compound & space group & system & method & remark & result \\
\hline
PuSbTe & P4/nmm & - & LDA (VWN) & - & mean density of states in a window of roughly ±0.2 eV centred on EF 2.305 states/eV per atom; spin polarization near EF 89.13 %; highest spin moment of any atom 4.865 μ_B \\
Pt2HfSi & Cmcm & (100) surface, ending in Pt2HfSi over Pt2HfSi & DFT (r2SCAN) & - & Pt surface-atom displacement along the outward normal, referenced to the slab center -0.15 Å; Si surface-atom displacement along the outward normal, referenced to the slab center 0.28 Å; Hf surface-atom displacement along the outward normal, referenced to the slab center -0.28 Å \\
Na2SnS3·7H2O & P-1 & - & r2SCAN+rVV10 & - & computed band gap 3.07 eV \\
LiBa2CuBi2 & P-6m2 & - & DFT (PBEsol) & - & V/N 30.7 Å^3/atom \\
C32H32N2O2 & P-1 & - & r2SCAN+rVV10 & - & incompressibility 14 GPa \\
SrCaSb & I4/mmm & at 6 GPa & LDA+SOC & - & V/N 28.1 Å^3/atom \\
Ca1 Cu4 Tl1 & F-43m & - & hybrid DFT (HSE06) & - & frequency of the lowest Γ-point optical mode (negative values denote imaginary frequencies) 83.53 cm^-1 \\
Cu3 La2 Ru1 Sn4 & P-4m2 & 119Sn Mössbauer spectrum & DFT (r2SCAN) & - & average isomer shift relative to CaSnO3 or SnO2 1.79 mm/s \\
Gd1 La1 O2 Sb2 Zn2 & P4mm & - & DFT (r2SCAN) & - & computed band gap 0.41 eV \\
ErYCu2O4 & P-3m1 & - & r2SCAN shifted to the HSE06 gap & - & refractive index at 589 nm (E ⊥ c) 2.20; refractive index along the c axis at 589 nm 2.01 \\
Ba2 Cl6 Cu1 & P2_1/c & - & r2SCAN+rVV10 & - & formation energy per atom -2.28 eV/atom \\
Ni1 S2 Se3 Y6 & C2/m & - & DFT (r2SCAN) & - & C44 55.7 GPa; C55 58.0 GPa; C66 48.3 GPa; C15 -15.2 GPa; C25 15.6 GPa; C35 -1.1 GPa \\
Ba2Ca2Sb2S & I4/mmm & electrons & HSE06 + SOC & - & maximum PF/τ at room temperature 2.8 ×10¹⁰ W/(m K² s); maximum PF/τ at 600 K 7.7 ×10¹⁰ W/(m K² s); maximum PF/τ at 900 K 13 ×10¹⁰ W/(m K² s) \\
diamond cubic elemental silicon & - & N_Si center & hybrid DFT (HSE06) & - & total spin moment for q = +1 0 μ_B; total spin moment for q = 0 1 μ_B; total spin moment for q = -1 0 μ_B \\
amorphous W77N18Si5 & - & - & DFT (r2SCAN) & a learned potential made the glass; some cells are partly ordered; not converged & absolute Seebeck coefficient at room temperature -3.2 μV/K \\
O2 Rb1 Yb1 & R-3m & - & hybrid DFT (HSE06) & - & computed min. direct gap 4.90 eV \\